DFT results

compound & theory & interface energy E$_{int}$ [J m-2] \\
\hline
TiGe2 on InGaAs2(110) & r²SCAN & 0.84 \\
interface between ZrPt$_{3}$ and AlP (110) & r²SCAN & 0.51 \\
interface between YGa$_{6}$ and BeTe (001) & r²SCAN & -0.41 \\
PdIn on AlGaN2(10-10) & r²SCAN & 1.71 \\
interface between Ca$_{5}$Ge$_{3}$ and c-BN (001) & r²SCAN & 2.69 \\
interface between Ni$_{2}$Ge and In$_{2}$AsP (001) & r²SCAN & 0.892 \\
interface between Ir$_{2}$Si and Ga$_{2}$AsP (110) & r²SCAN & 0.64 \\
interface between K and AlSb (001) & r²SCAN & -0.665 \\
interface between Ni$_{2}$Ge and BAs (001) & r²SCAN & 0.91 \\
interface between Mo$_{5}$Si$_{3}$ and Si (111), with B segregated at the interface & r²SCAN & 1.36 \\
interface between Ag and Cd$_{2}$SeTe (110) & r²SCAN & 0.66 \\
interface between TaSi$_{2}$ and Si (110), with Ca segregated at the interface & r²SCAN & 1.35 \\
interface between Hf$_{3}$Si$_{2}$ and Si (001), with As segregated at the interface & r²SCAN & 1.11 \\
interface between ScNiGa$_{2}$ and c-BN (110) & r²SCAN & 3.10 \\
interface between Be$_{5}$Au and Ge (111) & r²SCAN & 0.33 \\
interface between NiBi$_{2}$ and AlGaN$_{2}$ (0001) & r²SCAN & 1.43 \\
interface between IrGa and β-Ga$_{2}$O$_{3}$ ($\bar{2}$01) & r²SCAN & 1.04 \\
Pt2Si on Si(111), with segregated S & r²SCAN & 0.35 \\
interface between GdSi and Si (001), with Ba segregated at the interface & r²SCAN & 0.61 \\
interface between Mg$_{2}$Y and Ge (110) & r²SCAN & -1.17 \\
Ta2Se on ZnO(10-10) & r²SCAN & 0.36 \\
interface between PtSn and Si (111) & r²SCAN & 0.23 \\
interface between V and CdSe (000$\bar{1}$) & r²SCAN & 0.08 \\
GdB6 on Si(111) & r²SCAN & 1.49 \\